First-principles data

Within HSE06 with spin–orbit coupling, In0.5625Al0.4375P/In0.25Ga0.75As0.375P0.625 on GaAs(001) is found to have a CBM of In<sub>0.25</sub>Ga<sub>0.75</sub>As<sub>0.375</sub>P<sub>0.625</sub> relative to In<sub>0.5625</sub>Al<sub>0.4375</sub>P of -0.114 eV, a VBM of In<sub>0.5625</sub>Al<sub>0.4375</sub>P relative to In<sub>0.25</sub>Ga<sub>0.75</sub>As<sub>0.375</sub>P<sub>0.625</sub> of -0.455 eV, a computed E<sub>g</sub>(In<sub>0.5625</sub>Al<sub>0.4375</sub>P) of 2.203 eV and a computed E<sub>g</sub>(In<sub>0.25</sub>Ga<sub>0.75</sub>As<sub>0.375</sub>P<sub>0.625</sub>) of 1.634 eV.
Within HSE06 with spin–orbit coupling, the GaAs/Ge<sub>0.875</sub>Si<sub>0.125</sub> heterojunction on a (110) GaAs substrate (remark: this method failed a lab check: barrier for electrons) is found to have a CBM of Ge0.875Si0.125 relative to GaAs of -0.0382 eV.
Within HSE06 with spin–orbit coupling, the Mg<sub>0.8125</sub>Hg<sub>0.1875</sub>S/Zn<sub>0.8125</sub>Hg<sub>0.1875</sub>Se heterojunction on a (001) GaAs substrate is found to have a CBM of Zn0.8125Hg0.1875Se relative to Mg0.8125Hg0.1875S of -0.249 eV, a VBM of Mg0.8125Hg0.1875S relative to Zn0.8125Hg0.1875Se of -1.287 eV, a computed E<sub>g</sub>(Mg0.8125Hg0.1875S) of 3.195 eV and a computed E<sub>g</sub>(Zn0.8125Hg0.1875Se) of 1.659 eV.
the Ge<sub>0.15625</sub>Si<sub>0.84375</sub>/Ge heterojunction on a (001) Si<sub>0.5</sub>Ge<sub>0.5</sub> substrate was studied in HSE06 with spin–orbit coupling, where its CBM of Ge relative to Ge0.15625Si0.84375 equals 0.546 eV, its VBM of Ge0.15625Si0.84375 relative to Ge equals -0.714 eV, its computed E<sub>g</sub>(Ge0.15625Si0.84375) equals 0.849 eV and its computed E<sub>g</sub>(Ge) equals 0.681 eV.
Within a dielectric-dependent hybrid with spin–orbit coupling, the PbTi<sub>0.5</sub>Zr<sub>0.5</sub>O<sub>3</sub>/LaScO<sub>3</sub> heterojunction on a (001) GdScO<sub>3</sub> substrate (remark: this method failed a lab check: barrier for electrons) is found to have a CBM of LaScO3 relative to PbTi0.5Zr0.5O3 of 2.198 eV.
the ZnSe/Mg<sub>0.8125</sub>Hg<sub>0.1875</sub>S heterojunction on a (001) GaAs substrate was studied in HSE06 with spin–orbit coupling, where its CBM of Mg0.8125Hg0.1875S relative to ZnSe equals -0.226 eV, its VBM of ZnSe relative to Mg0.8125Hg0.1875S equals 1.10 eV, its computed E<sub>g</sub>(ZnSe) equals 2.32 eV and its computed E<sub>g</sub>(Mg0.8125Hg0.1875S) equals 3.19 eV.
the KNb<sub>0.25</sub>Ta<sub>0.75</sub>O<sub>3</sub>/Sr<sub>0.5</sub>Ba<sub>0.5</sub>TiO<sub>3</sub> heterojunction on a (001) SrTiO<sub>3</sub> substrate was studied in a dielectric-dependent hybrid with spin–orbit coupling (remark: this method failed a lab check: barrier for electrons), where its CBM of Sr0.5Ba0.5TiO3 relative to KNb0.25Ta0.75O3 equals 0.207 eV.
Within HSE06 with spin–orbit coupling, the Ga<sub>0.3125</sub>Al<sub>0.6875</sub>N/Ga<sub>0.5</sub>Al<sub>0.5</sub>N heterojunction on a (0001) GaN substrate is found to have a CBM of Ga0.5Al0.5N relative to Ga0.3125Al0.6875N of -0.246 eV, a computed E<sub>g</sub>(Ga0.3125Al0.6875N) of 4.447 eV and a computed E<sub>g</sub>(Ga0.5Al0.5N) of 4.121 eV.